Calculated properties

We ran DFT (r2SCAN) on a randomly mixed alloy of Al3.75Fe0.25C3 (R-3m, rhombohedral) and found that its mean sizes of spin moments in atomic spheres (Fe) is 3.12 μB.
When a random alloy of LuV0.875Ni0.125O3 (Pnma) is calculated with r2SCAN+U, the mean sizes of spin moments in atomic spheres (V) is 1.42 μB and the mean sizes of spin moments in atomic spheres (Ni) is 1.67 μB.
When a randomly mixed alloy of Mo0.95Mn0.05Te2 (P6_3/mmc, hexagonal) is calculated with r2SCAN+rVV10, the mean sizes of spin moments in atomic spheres (Mo) is 0.08 μB and the mean sizes of spin moments in atomic spheres (Mn) is 3.05 μB.